crystal & space group & theory & result \\
\hline
Ba2Ir2Sn2N & C2/m & r2SCAN & convex hull distance ΔE$_{hull}$ 37 meV atom⁻¹; E$_{coh}$ 4.85 eV/atom; DOS at the Fermi level 0.54 per eV per atom; unrenormalized Sommerfeld coefficient γ$_0$ 8.96 mJ/(mol K²); calculated density 8.38 g/cm^3; E$_{form}$ (SOC) -0.609 eV/atom \\
monoclinic Hf$_3$N$_6$Sc$_2$Ti & C2/m, #12 & r2SCAN & convex hull distance ΔE$_{hull}$ 21 meV atom⁻¹; E$_{coh}$ 7.08 eV/atom; DOS at the Fermi level 0.27 per eV per atom; unrenormalized Sommerfeld coefficient γ$_0$ 7.6 mJ/(mol K²); calculated density 9.36 g/cm^3; E$_{form}$ (SOC) -2.027 eV/atom \\
cubic AgTe$_2$ & Pa$\bar{3}$, #205 & r²SCAN+rVV10 & convex hull distance ΔE$_{hull}$ 10 meV atom⁻¹; E$_{coh}$ 2.76 eV/atom; DOS at the Fermi level 0.59 per eV per atom; unrenormalized Sommerfeld coefficient γ$_0$ 4.14 mJ/(mol K²); calculated density 7.15 g/cm^3; E$_{form}$ (SOC) -0.032 eV/atom \\
Nb12Ga3Ge & Pmmm & r2SCAN & convex hull distance ΔE$_{hull}$ 50 meV atom⁻¹; E$_{coh}$ 5.86 eV/atom; DOS at the Fermi level 1.57 per eV per atom; unrenormalized Sommerfeld coefficient γ$_0$ 59.2 mJ/(mol K²); calculated density 8.45 g/cm^3 \\